N replacing Si at the interface between C49-TiSi$_{2}$(131) and Si(111), at a coverage of 0.65 × 10¹⁴ atoms cm⁻²
functional: r²SCAN
remark: another sort of site lies lower; a nearly equal site gives another shift; the reference site may not be converged; an idealized interface; this method failed its lab check
interfacial segregation energy (Si bulk reference): -1.72 eV
dopant energy at the interface minus that in bulk C49-TiSi$_{2}$: -1.49 eV

substitutional B at the SiO$_{2}$/Si(111) interface, Si site, graded interface model, at a coverage of 0.49 × 10¹⁴ atoms cm⁻²
functional: r²SCAN
remark: a nearly equal site gives another shift; an idealized interface; this method failed its lab check
interfacial segregation energy (Si bulk reference): -0.13 eV

In_Ge at the GeO$_{2}$/Ge(001) heterointerface, at a coverage of 1.55 × 10¹⁴ atoms cm⁻²
functional: HSE
remark: a nearly equal site gives another shift; a lone dopant may differ; an idealized interface; this method failed its lab check
interfacial segregation energy (Ge bulk reference): -0.19 eV

Al in place of Ge or Si at the interface of SiO2 on Si0.5Ge0.5(001), 1.62×10¹⁴ per cm²
functional: HSE
remark: an idealized interface; this method failed its lab check
segregation energy E$_{seg}$ from the Si$_{0.5}$Ge$_{0.5}$ interior: -0.93 eV

Pt-for-Pd substitution at the interface of an Pd(001) film on GaAs(001), at a coverage of 1.56 × 10¹⁴ atoms cm⁻²
functional: r²SCAN
remark: an idealized interface; this method failed its lab check on Si and Ge
interfacial segregation energy (Pd bulk reference): 0.02 eV
n-SBH shift relative to the undoped interface: 0.01 eV

Al_Si substitutional defect at the C54 TiSi$_{2}$(311)/Si(111) interface, at a coverage of 0.43 × 10¹⁴ atoms cm⁻²
functional: r²SCAN
remark: the contact is strongly strained; the reference site may not be converged; an idealized interface; this method failed its lab check
interfacial segregation energy (Si bulk reference): -1.31 eV
segregation energy from bulk C54-TiSi$_{2}$: -0.56 eV

hydrogen interstitial at the Er$_{3}$Si$_{5}$(0001)/Si(111) interface, at a coverage of 0.65 × 10¹⁴ atoms cm⁻²
functional: r²SCAN
remark: an idealized interface; this method failed its lab check
interfacial segregation energy (Si bulk reference): -2.56 eV
segregation energy E$_{seg}$ from the Er$_{3}$Si$_{5}$ interior: -0.63 eV
n-SBH shift relative to the undoped interface: 0.00 eV

interfacial Ge occupying the Ga site at the Au(001)/β-Ga$_{2}$O$_{3}$(100) contact, at a coverage of 2.83 × 10¹⁴ atoms cm⁻²
functional: HSE
remark: a lone dopant may differ; an idealized interface; the same calculation in r2SCAN failed its lab check on Si and Ge
segregation energy relative to bulk β-Ga$_{2}$O$_{3}$: -0.56 eV
n-SBH shift relative to the undoped interface: 0.16 eV

In in place of Si at the interface of TiSi(111) on Si(001), 1.12×10¹⁴ per cm²
functional: r²SCAN
remark: a nearly equal site gives another shift; the reference site may not be converged; an idealized interface; this method failed its lab check
interfacial segregation energy (Si bulk reference): -1.16 eV
segregation energy E$_{seg}$ from the TiSi interior: -1.92 eV
relative solute energy in bulk TiSi (solute in bulk Si taken as zero): 0.76 eV

Fe-for-Al or Fe-for-In substitution at the heterointerface of In$_{0.5}$Al$_{0.5}$As on (001)-oriented InP, at a coverage of 1.43 × 10¹⁴ atoms cm⁻²
functional: r²SCAN
segregation energy E$_{seg}$ from the InP interior: -0.03 eV
segregation energy E$_{seg}$ from the In$_{0.5}$Al$_{0.5}$As interior: -0.12 eV
partition energy in In$_{0.5}$Al$_{0.5}$As relative to InP: 0.09 eV
band offset shift (In$_{0.5}$Al$_{0.5}$As − InP): -0.02 eV

TiC(111) contact to 4H-SiC(0001) with interstitial F at the interface, at a coverage of 0.76 × 10¹⁴ atoms cm⁻²
functional: r²SCAN
remark: the reference site may not be converged; an idealized interface; this method failed its lab check on Si and Ge
impurity segregation energy at the interface with respect to the 4H-SiC bulk: -3.26 eV
segregation energy E$_{seg}$ from the TiC interior: -0.65 eV

Ir_Ni substitutional defect at the interface between NiSi(001) and Si(001), at a coverage of 1.12 × 10¹⁴ atoms cm⁻²
functional: HSE
remark: the contact is strongly strained; an idealized interface; the same calculation in r2SCAN failed its lab check
segregation energy E$_{seg}$ from the NiSi interior: -0.07 eV

W substituting for Ti at the TiSi(101)/Si(001) interface, at a coverage of 1.69 × 10¹⁴ atoms cm⁻²
functional: HSE
remark: an idealized interface; the same calculation in r2SCAN failed its lab check
segregation energy E$_{seg}$ from the TiSi interior: -0.13 eV
n-SBH shift relative to the undoped interface: -0.10 eV

Cl as an interstitial at the interface of C54-TiSi2(010) on Si(001), 0.67×10¹⁴ per cm²
functional: r²SCAN
remark: another sort of site lies lower; the contact is strongly strained; an idealized interface; this method failed its lab check
interfacial segregation energy (Si bulk reference): -2.06 eV
segregation energy from bulk C54-TiSi$_{2}$: -2.87 eV